Computed values

## CoNiInBi [Pmn21]
PBEsol results
unit cell volume (8 atoms): 140.4 Å³

## potassium cadmium antimonide KCdSb [P4/nmm, tetragonal]
r²SCAN results
unit cell volume (Z = 2): 193.0 Å³

## lanthanum zinc cadmium arsenide La<sub>4</sub>ZnCdAs<sub>8</sub> [I-42m, tetragonal]
PBEsol results
cell volume: 666.5 Å³
number of formula units Z: 2

## sodium lanthanum oxide NaLaO<sub>2</sub> [I4<sub>1</sub>/amd, tetragonal]
PBE results
cell volume: 267.6 Å³
number of atoms in the cell: 16

## hafnium tin boride Hf<sub>2</sub>SnB<sub>2</sub> [R-3m, rhombohedral]
r²SCAN results
volume of the conventional unit cell (hexagonal axes): 220.3 Å³
number of formula units Z: 3

## intermetallic La<sub>5</sub>Bi<sub>3</sub> [P6<sub>3</sub>/mcm, hexagonal]
r²SCAN+rVV10 results
cell volume V: 544.6 Å³
number of atoms in the cell: 16

## B3 BeTe
PBE results
cell volume V: 180.1 Å³
number of formula units Z: 4

## Ta3TiC4 [I4/mmm]
PBEsol results
volume of the conventional unit cell (Z = 2): 171.6 Å³

## SmCrO3 [Pnma]
rVV10 results
cell volume V (20 atoms): 233.2 Å³
volume per atom: 11.66 Å³

## intermetallic VCoPd<sub>3</sub>Ni<sub>3</sub> [P-4m2, tetragonal]
PBEsol results
unit cell volume (8 atoms): 98.95 Å³

## Rb<sub>5</sub>LuO<sub>8</sub> [I-4, tetragonal]
r²SCAN results
volume of the unit cell (Z = 2): 535.9 Å³

## MgSn3PbSe3Te2 [Cm]
SevenNet-0 (machine-learned potential) results
volume of the unit cell: 584.2 Å³
number of atoms in the cell: 20

## HfZr5Au2Ag [Fmm2]
PBEsol results
cell volume: 733.9 Å³
number of atoms in the cell: 36

## Ti4HfRuC2N4 [C2]
PBEsol results
remark: doubtful: it relaxed to a cell whose proportions differ from the given one's by over 8%
unit cell volume: 237.9 Å³
number of formula units Z: 2

## VW<sub>3</sub>CN [Imm2, orthorhombic]
PBEsol results
unit cell volume (12 atoms): 139.3 Å³

## zirconium rhenium germanide ZrReGe [P-62m, hexagonal]
r²SCAN results
unit cell volume (9 atoms): 150.1 Å³
volume per atom: 16.68 Å³

## intermetallic Ba<sub>2</sub>Mg<sub>4</sub>PbSn<sub>3</sub> [P-4m2, tetragonal]
PBEsol results
volume of the conventional unit cell: 287.5 Å³
number of formula units Z: 1

## TlNa<sub>2</sub>KBr<sub>2</sub>Cl<sub>2</sub> [P2/m, monoclinic]
HSE06 results
unit-cell volume: 239.9 Å³
number of atoms in the cell: 8

## Mn3FeAl2Ta2N8 [Pc]
r²SCAN results
unit cell volume (32 atoms): 392.3 Å³

## intermetallic Ba<sub>3</sub>RhAg [P2<sub>1</sub>/m, monoclinic]
r²SCAN results
cell volume: 399.3 Å³
number of atoms in the cell: 10

## AlB<sub>6</sub>N<sub>4</sub>Sb<sub>3</sub> [Cm, monoclinic]
AM05 results
volume of the conventional unit cell: 339.5 Å³
number of formula units Z: 2
volume per atom: 12.13 Å³

## Mg<sub>6</sub>S<sub>5</sub>Se [C2/m, monoclinic]
PBEsol results
volume of the conventional unit cell: 428.7 Å³
number of formula units Z: 2

## gallium phosphide GaP [P4<sub>2</sub>/mnm, tetragonal]
r²SCAN results
unit cell volume (8 atoms): 170.8 Å³

## CdHgSTe [R3m, rhombohedral]
r²SCAN results
cell volume V (hexagonal axes): 366.4 Å³
number of formula units Z: 3